DFT results

Task: estimate the r²SCAN+rVV10 result for BiSb3S4Se2 (Cm, monoclinic) (remark: doubtful: it includes the strain energy of another functional's geometry).
Answer: formation energy -0.34 eV per atom

Task: estimate the DFT-r2SCAN result for Ba2CdAsBi (Cmc21, orthorhombic).
Answer: formation energy -1.06 eV per atom